Calculated properties

At the r2SCAN+rVV10 level, scandium dioxide (ScO2) in C2/m, No. 12 shows a net magnetic moment of 0.00 μB per formula unit. According to DFT-r2SCAN, Al4Co3Ti8 in P-4m2, No. 115 has a net magnetic moment per f.u. of 5.19 μ_B. At the DFT-PBEsol level, NiFe in P-6m2 shows a magnetic moment per formula unit of 3.13 μB. According to DFT (LDA), CrNiAs in P-62m has a total spin moment of 1.26 μB per formula unit. According to DFT-HSE06, Bi3TaO7 in C2221 has a magnetic moment per formula unit of 0.00 μB. At the r2SCAN+rVV10 level, Bi2S5 in P63/mmc, No. 194 shows a total magnetic moment of 0.00 μB per formula unit. According to r2SCAN+rVV10, ScNa3Br6 in P-31c, No. 163 has a magnetic moment per formula unit of 0.00 μB. At the DFT-r2SCAN level, CoCuKSe2 in Cccm, No. 66 shows a total magnetic moment per formula unit of 0.00 μB. At the DFT (LDA) level, RhCo3Y2 in R-3m, No. 166 (remark: not the ground state) shows a magnetic moment of 0.00 μB/formula unit. According to DFT-r2SCAN, CuNaK3Cl6 in R-3m, No. 166 (remark: another spin order may be lower) has a total spin moment of 1.00 μB/formula unit. At the SCAN+rVV10 level, NiPdPt2Co2 in P4mm, No. 99 (remark: another spin order may be lower) shows a magnetic moment of 6.07 μB per formula unit. At the LAK level, iron(III) vanadate (FeVO4) in Cmmm, No. 65 (remark: other calculations of this phase find no net moment) shows a net magnetisation of 2.03 μB per formula unit. At the DFT-r2SCAN level, UOs2 in P63/mmc shows a magnetic moment per formula unit of 1.72 μB. At the DFT-r2SCAN level, MnBaP2S8 in P-3, No. 147 shows a total spin moment of 3.0 μB per formula unit. According to HSE06+D3, WS2 in R3m has a net magnetic moment of 0.00 μB per formula unit. At the DFT-r2SCAN level, silver monoxide (AgO) in P42/mmc, No. 131 shows a net moment of 0.00 μB/formula unit. According to DFT-r2SCAN, Li2NaAsS4 in Pmn21, No. 31 has a magnetic moment of 0.00 μB per formula unit. At the DFT (LDA) level, MoLaMnTlO6 in F-43m, No. 216 (remark: another spin order may be lower) shows a magnetic moment per formula unit of 3.73 μB. At the DFT-r2SCAN level, NiAs-type chromium monoselenide in P63/mmc, No. 194 (remark: not the ground state) shows a total magnetic moment of 4.0 μB per formula unit. According to r2SCAN+rVV10, In5Ge4Se14 in C2/m, No. 12 has a net magnetisation of 0.00 μB per formula unit. At the DFT-r2SCAN level, Ra2PdAu in P21/m shows a total magnetic moment of 0.00 μB/formula unit. According to DFT-r2SCAN, YTa3N6 in Cmcm has a magnetic moment of 0.00 μB/formula unit. According to DFT-r2SCAN, β-lead(IV) oxide in P42/mnm, No. 136 has a net magnetic moment of 0.00 μB per formula unit. At the DFT-PBE level, ScCaSbTe in R3m, No. 160 shows a magnetic moment of 0.00 μB per formula unit.